Computed values

Within DFT (LDA), Cd2ZnS2Se (space group I4mm) is found to have a conventional cell volume (Z = 2) of 225.0 Å³.

TiPdCuIn (space group F-43m, #216) was studied in r2SCAN+D3(BJ)-ATM+SOC, where its conventional cell volume (16 atoms) equals 248.6 Å³.